Simulation summary

When stannite-type Cu2CdGeTe4 is calculated with HSE06 + SOC, the undoped Seebeck coefficient with scattering by density of states (300 K) is -437 μV/K, the undoped Seebeck coefficient with scattering by density of states (600 K) is -256 μV/K and the undoped Seebeck coefficient with scattering by density of states (900 K) is -174 μV/K.